Calculated properties

According to r²SCAN+U, triclinic SnMn$_{2}$NiO$_{6}$ [P1, No. 1] has a Sn 5p orbital occupancy per atom of 0.9, a centre of gravity of the occupied Sn 5p states with respect to the top of the valence band of -5.45 eV, an O 2p orbital occupancy per atom of 5.1 and a centre of gravity of the occupied O 2p states with respect to the top of the valence band of -4.02 eV.
According to DFT-r2SCAN, orthorhombic YCa$_{2}$S$_{3}$ [Immm, No. 71] has an Y 4d orbital occupancy per atom of 2.1, a S 3p orbital occupancy per atom of 5.1 and an E$_{F}$-referenced center of mass of the occupied S 3p partial DOS of -4.94 eV.
At the r²SCAN+rVV10 level, triclinic CaPO$_{3}$F·2H$_{2}$O [P$\bar{1}$, No. 2] shows a F 2p orbital occupancy per atom of 5.5 and a centre of gravity of the occupied F 2p states with respect to the top of the valence band of -4.97 eV.
According to DFT-r2SCAN, orthorhombic In$_{2}$ZnSr$_{5}$ [Pbam, No. 55] has a Zn 3d orbital occupancy per atom of 10, an E$_{F}$-referenced center of mass of the occupied Zn 3d partial DOS of -7.21 eV, an In 5s orbital occupancy per atom of 1.7, an E$_{F}$-referenced center of mass of the occupied In 5s partial DOS of -5.01 eV, an In 5p orbital occupancy per atom of 3.4 and an E$_{F}$-referenced center of mass of the occupied In 5p partial DOS of -0.92 eV.